Calculated properties

Task: estimate the r2SCAN+U result for Mg14NiCoO16 in P4/mmm.
Answer: mean Bader charge (Mg) 1.74 e, mean Bader charge (Ni) 1.25 e, mean Bader charge (Co) 1.32 e and mean Bader charge (O) -1.69 e

Q: What does r2SCAN give for tetragonal La$_2$MgPd$_3$Zn$_4$ in No. 115?
A: The mean Bader charge (La) is 1.52 e, the mean Bader charge (Mg) is 1.47 e, the mean Bader charge (Pd) is -1.15 e and the mean Bader charge (Zn) is -0.26 e.

Task: estimate the r2SCAN result for tetragonal EuPd$_2$Si$_2$ in No. 139.
Answer: mean Bader charge (Eu) 1.42 e, mean Bader charge (Pd) -0.76 e and mean Bader charge (Si) 0.05 e

Task: estimate the r2SCAN+U result for triclinic CaY$_2$VO$_6$ in No. 1.
Answer: mean Bader charge (Ca) 1.55 e, mean Bader charge (Y) 2.22 e, mean Bader charge (V) 2.22 e and mean Bader charge (O) -1.37 e

Task: estimate the r2SCAN result for tetragonal SrCaTc$_2$O$_8$ in No. 82.
Answer: mean Bader charge (Sr) 1.68 e, mean Bader charge (Ca) 1.67 e, mean Bader charge (Tc) 2.43 e and mean Bader charge (O) -1.03 e

Task: estimate the r2SCAN result for orthorhombic CaLu$_2$O$_4$ in No. 63.
Answer: mean Bader charge (Ca) 1.58 e, mean Bader charge (Lu) 2.14 e and mean Bader charge (O) -1.46 e

Q: What does r2SCAN give for monoclinic Sr$_4$Mg$_3$Ag$_2$ in No. 12?
A: The mean Bader charge (Sr) is 1.11 e, the mean Bader charge (Mg) is 0.12 e and the mean Bader charge (Ag) is -2.41 e.

Q: What does r2SCAN+rVV10 give for Ba6Sb2PI3 in C2/m?
A: The mean Bader charge (Ba) is 1.35 e, the mean Bader charge (Sb) is -1.84 e, the mean Bader charge (P) is -1.92 e and the mean Bader charge (I) is -0.83 e.

Q: What does r2SCAN+rVV10 give for triclinic C$_{12}$H$_{26}$Cl$_2$N$_6$O$_{12}$Pd in No. 2?
A: The mean Bader charge (N) is -0.55 e, the mean Bader charge (H) is 0.14 e, the mean Bader charge (Pd) is 0.74 e, the mean Bader charge (C) is 0.23 e, the mean Bader charge (O) is -0.86 e and the mean Bader charge (Cl) is 3.30 e.

Q: What does r2SCAN+rVV10 give for tetragonal Ba$_2$Pt$_4$Bi$_3$Sb in No. 115?
A: The mean Bader charge (Ba) is 1.31 e, the mean Bader charge (Pt) is -0.97 e, the mean Bader charge (Bi) is 0.35 e and the mean Bader charge (Sb) is 0.23 e.

Q: What does r2SCAN give for parahopeite (Zn$_3$(PO$_4$)$_2$·4H$_2$O)?
A: The mean Bader charge (Zn) is 1.41 e, the mean Bader charge (H) is 0.64 e, the mean Bader charge (P) is 3.87 e and the mean Bader charge (O) is -1.43 e.

Q: What does r2SCAN+rVV10 give for AuSb3 in Cmmm?
A: The mean Bader charge (Au) is -0.58 e and the mean Bader charge (Sb) is 0.19 e.

Q: What does r2SCAN give for tetragonal LaMg$_2$AuIn in No. 107?
A: The mean Bader charge (La) is 1.52 e, the mean Bader charge (Mg) is 1.42 e, the mean Bader charge (Au) is -2.51 e and the mean Bader charge (In) is -1.84 e.

Q: What does r2SCAN give for trigonal Cs$_3$KMg$_2$F$_9$ in No. 164?
A: The mean Bader charge (Cs) is 0.93 e, the mean Bader charge (K) is 0.88 e, the mean Bader charge (Mg) is 1.79 e and the mean Bader charge (F) is -0.81 e.

Task: estimate the r2SCAN+U result for monoclinic Ba(VO)$_2$(PO$_4$)$_2$ in No. 14.
Answer: mean Bader charge (Ba) 1.72 e, mean Bader charge (V) 2.19 e, mean Bader charge (P) 3.88 e and mean Bader charge (O) -1.39 e

Q: What does r2SCAN+rVV10 give for rhombohedral TlCeTe$_2$ in No. 166?
A: The mean Bader charge (Tl) is 0.49 e, the mean Bader charge (Ce) is 1.69 e and the mean Bader charge (Te) is -1.09 e.

Task: estimate the r2SCAN+rVV10 result for tetragonal Sn$_4$AsSe$_3$ in No. 139.
Answer: mean Bader charge (Sn) 0.86 e, mean Bader charge (As) -0.79 e and mean Bader charge (Se) -0.89 e

Task: estimate the r2SCAN result for monoclinic Ti$_4$Ta$_2$C$_3$P$_3$ in No. 15.
Answer: mean Bader charge (Ti) 1.62 e, mean Bader charge (Ta) 1.75 e, mean Bader charge (C) -1.98 e and mean Bader charge (P) -1.35 e

Task: estimate the r2SCAN+rVV10 result for Y5SnSe5 in C2/m.
Answer: mean Bader charge (Y) 1.81 e, mean Bader charge (Sn) -1.97 e and mean Bader charge (Se) -1.42 e

Q: What does r2SCAN+rVV10 give for monoclinic Ba$_3$LaY$_2$Te$_6$ in No. 12?
A: The mean Bader charge (Ba) is 1.27 e, the mean Bader charge (La) is 1.56 e, the mean Bader charge (Y) is 1.75 e and the mean Bader charge (Te) is -1.48 e.

Task: estimate the r2SCAN result for tetragonal SrPt$_2$Ge$_2$ in No. 129.
Answer: mean Bader charge (Sr) 1.43 e, mean Bader charge (Pt) -1.04 e and mean Bader charge (Ge) 0.32 e

Q: What does r2SCAN+U give for Cs3MnF7 in P4/mbm?
A: The mean Bader charge (Cs) is 0.93 e, the mean Bader charge (Mn) is 2.26 e and the mean Bader charge (F) is -0.72 e.

Q: What does r2SCAN+rVV10 give for triclinic AuIrF$_6$ in No. 2?
A: The mean Bader charge (Au) is 1.20 e, the mean Bader charge (Ir) is 2.23 e and the mean Bader charge (F) is -0.57 e.

Task: estimate the r2SCAN result for orthorhombic Mg$_5$Zn$_3$ in No. 65.
Answer: mean Bader charge (Mg) 1.39 e and mean Bader charge (Zn) -2.32 e